[r2SCAN+U] NiPtTeO6 (#102): elastic constant C11 = 244 GPa, elastic constant C12 = 214 GPa, elastic constant C13 = 140 GPa, elastic constant C33 = 467 GPa, elastic constant C44 = 101 GPa, elastic constant C66 = 201 GPa
[r2SCAN shifted to the HSE06 gap] YBiO4 (#15): calculated energy difference ΔE (absorption onset minus band gap) = 0.17 eV, direct absorption onset at α = 10 μm⁻¹ = 3.14 eV, α_dir(589 nm) = 0.00 per μm, theoretical maximum power conversion efficiency of a 0.5 μm thick solar cell from direct absorption = 13.0 %
[r2SCAN+rVV10] Pb2AcPaS6 (R3): convex hull distance ΔE_hull = 62 meV/atom, cohesive energy per atom = 5.02 eV atom⁻¹, ρ = 6.11 g cm⁻³, formation energy with SOC = -1.432 eV atom⁻¹
[MS-PBEl] 1T-TiSe2, Si_Se, substituted fraction x = 1/18 (remark: doubtful: it includes the strain energy of another functional's geometry): substitution energy = 3.5 eV
[HSE] BeCN2 (I-42d), Fe on Be's site: trap level E_t − E_v (+1/0) = 1.26 eV, trap depth E_c − E_t (+1/0) = 4.54 eV, trap level E_t − E_v (0/-1) = 4.41 eV, trap depth E_c − E_t (0/-1) = 1.40 eV, trap level E_t − E_v (-1/-2) = 5.22 eV, trap depth E_c − E_t (-1/-2) = 0.58 eV
[r²SCAN] SrLaRh2In4 (#38): ω_p = 3.69 eV, Fermi-surface rms average of v_F = 5.43 ×10⁵ m/s, bulk resistivity × electron mean free path = 20.7 ×10⁻¹⁶ Ω m², minimum unscreened plasma frequency = 3.57 eV, ω_p,max = 3.92 eV, resistivity scaling figure of merit ρλ for the best axis = 17.7 ×10⁻¹⁶ Ω m²
[HSE06 + SOC] MgMoO4 (#141), electron carriers: thermoelectric power at 300 K and a carrier density of 1e+18 cm⁻³ = -554 μV/K, thermoelectric power at 300 K and a carrier density of 1e+19 cm⁻³ = -358 μV/K, thermoelectric power at 300 K and a carrier density of 1e+20 cm⁻³ = -174 μV/K, thermoelectric power at 300 K and a carrier density of 1e+21 cm⁻³ = -78 μV/K
[r2SCAN+DMFT at 600 K] VSe (#194), double counting: following, bands: r2scan, kelvin: 600: magnetic-ion contribution to the states at the poorer edge of the DMFT gap (0 if there is no gap or a wide band sets it) = 86 %
[r2SCAN+rVV10 with HSE06 band edges] ordered ZnTe0.5Se0.5 (#122), Se_i, growth conditions giving the lowest defect formation energy (remark: further charges may be stable): defect formation energy of the +2 charge state for E_F at the valence band edge = 2.11 eV, defect formation energy of the +1 charge state for E_F at the valence band edge = 2.28 eV, defect formation energy of the 0 charge state for E_F at the valence band edge = 2.45 eV, defect formation energy of the -2 charge state for E_F at the valence band edge = 7.20 eV
[HSE] Nb3Cr (#225): mean density of states in a window of roughly ±0.4 eV centred on E_F = 0.966 states/eV per atom
[HSE06 + SOC] Cu2InGaSe4 (I-42m), electrons: thermoelectric power at 300 K and a carrier density of 1e+18 cm⁻³ = -203 μV/K, thermoelectric power at 300 K and a carrier density of 1e+19 cm⁻³ = -68 μV/K, thermoelectric power at 300 K and a carrier density of 1e+20 cm⁻³ = -33 μV/K
[r2SCAN + SOC] Y3Co8 (#229): orbital magnetic moment of yttrium with spins along the a axis = -0.006 μ_B
[HSEsol] SrAgCrTe3 (P21/m), (001) surface, 9.4 Å film: calculated bandgap energy = 0.0 eV
[r²SCAN] MgRh2P2 (I4/mmm): density of states at the Fermi energy = 0.24 per eV per atom
[r2SCAN+rVV10] Rb2PbCl4F2 (C2/m): convex hull distance ΔE_hull = 28 meV/atom, cohesive energy per atom = 3.26 eV atom⁻¹, ρ = 4.10 g cm⁻³, formation energy with SOC = -1.927 eV atom⁻¹
[r2SCAN and r2SCAN+rVV10] BaSr3Sb2O (#107) (remark: signs depend on the cell's orientation): electro-optic tensor element r33 = 3.29 pm/V, electro-optic tensor element r13 = -2.92 pm/V, electro-optic tensor element r51 = -2.38 pm/V
[r2SCAN+rVV10] NaOH·H2O (#61): √⟨u²⟩ per Cartesian component for Na at 298 K = 0.136 Å, √⟨u²⟩ per Cartesian component for O at 298 K = 0.141 Å, √⟨u²⟩ per Cartesian component for H at 298 K = 0.173 Å
[r2SCAN+rVV10] TiP2Se6 (#43): elastic constant C11 = 18.6 GPa, elastic constant C12 = 7.8 GPa, elastic constant C13 = 2.1 GPa, elastic constant C22 = 19.5 GPa, elastic constant C23 = 11.1 GPa, elastic constant C33 = 45.8 GPa
[DFT-LDA] FePt5 (#189): net spin moment = 0.8 μ_B/atom
[r2SCAN + SOC] Cu2AlF6 (#58): spin magnetization = 0.11 T
[r2SCAN with HSE06 band edges] MnW–amorphous ZrO2 interface (remark: a learned potential made the glass; doubtful): hole Schottky barrier = 3.85 eV
[r2SCAN+rVV10 with HSE06 band edges] wurtzite MgTe (#186), Nd_Mg, growth conditions giving the lowest defect formation energy (remark: further charges may be stable): defect formation energy of the +1 charge state for E_F at the valence band edge = -0.79 eV, defect formation energy of the 0 charge state for E_F at the valence band edge = 1.65 eV, defect formation energy of the -1 charge state for E_F at the valence band edge = 5.35 eV, defect formation energy of the -2 charge state for E_F at the valence band edge = 9.09 eV
[r2SCAN+rVV10] KSnAs (#186): G = 19.7 GPa, Young's modulus = 48.7 GPa, Poisson's ratio = 0.24, ρ = 4.16 g cm⁻³, hydrostatic bulk modulus = 30.3 GPa, universal anisotropy index A^U = 0.11
[r²SCAN] Pd5ZnAl2 (#139): ω_p = 6.18 eV, Fermi-surface rms average of v_F = 7.93 ×10⁵ m/s, bulk resistivity × electron mean free path = 10.8 ×10⁻¹⁶ Ω m², minimum unscreened plasma frequency = 5.61 eV, ω_p,max = 7.17 eV, resistivity scaling figure of merit ρλ for the best axis = 8.40 ×10⁻¹⁶ Ω m²